DFT results

Task: estimate the PBEsol result for tetragonal Mo5Si3.
Answer: volume of the unit cell 449.9 Å³ and number of formula units Z 4

Q: What does r2SCAN give for trigonal As1 Bi1 Ga1 O6 (P-31c)?
A: The volume of the unit cell is 205.4 Å³ and the number of formula units Z is 2.

Task: estimate the LDA result for monoclinic Co1 Ni6 Pt7 (C2/m).
Answer: volume of the unit cell 351.8 Å³ and number of formula units Z 2

Task: estimate the r²SCAN+U result for monoclinic Ni1 O5 Rh1 V1 (C2/c).
Answer: volume of the unit cell (Z = 4) 383.7 Å³

Task: estimate the TM result for tetragonal As1 Au1 Cu2 Se4 (I-42m).
Answer: volume of the unit cell 355.0 Å³ and number of atoms in the cell 16

Task: estimate the r2SCAN result for Au3Ga2 (P-3m1).
Answer: volume of the unit cell 93.85 Å³ and number of formula units Z 1

Q: What does r²SCAN+rVV10 give for trigonal Al3 Se4 (P-3m1)?
A: The volume of the unit cell (7 atoms) is 154.7 Å³.

Task: estimate the PBE result for cubic O1 Tl2 (Fm-3m).
Answer: volume of the unit cell 288.7 Å³ and number of atoms in the cell 12